crystal, space group, method, smallest principal plasma frequency [eV], max. eigenvalue of the ωp tensor [eV], root-mean-square band velocity at EF [10⁵ m/s], ρλ figure of merit [10⁻¹⁶ Ω m²], product of bulk resistivity and mean free path along the most favourable axis [10⁻¹⁶ Ω m²], (ρλ)_max (worst axis) [10⁻¹⁶ Ω m²]
YMgPb, I4/mmm, r2SCAN meta-GGA, 2.19, 3.30, 5.31, 30.7, 25.5, 52.2
CrB-type CaSi, Cmcm, r2SCAN meta-GGA, 1.93, 3.32, 4.33, 31.0, 22.0, 51.8
PdTe₂, "P3̄m1, no. 164", DFT (PBEsol), 5.29, 5.85, 7.78, 13.1, 12.5, 14.4
Rh3Te4, C2/m, r2SCAN meta-GGA, 3.02, 3.87, 5.08, 21.6, 18.1, 28.7
RuCuBe₂, "P4/mmm, no. 123", r2SCAN meta-GGA, 4.84, 6.35, 6.79, 9.8, 8.3, 14.9
Ba₃CrN₃, "P6₃/m, no. 176", DFT (PBE), 0.36, 2.02, 3.18, 117.6, 42.7, 962.2
Os₂Be, "I4/mmm, no. 139", DFT (PBEsol), 4.75, 7.07, 5.58, 7.7, 6.4, 12.8
Nb₄C₃, "Pm3̄m, no. 221", r2SCAN+rVV10, 4.23, 4.23, 3.81, 11.4, 11.4, 11.4
La3P2I, P-3m1, r2SCAN+rVV10, 1.50, 3.31, 4.39, 28.6, 21.6, 79.4
SrCu, "Cmcm, no. 63", r2SCAN meta-GGA, 3.47, 5.16, 5.97, 16.8, 12.6, 24.7